DFT results

CsGaH4 (space group P42/nmc); HSE; computed direct gap Eg^dir 5.74 eV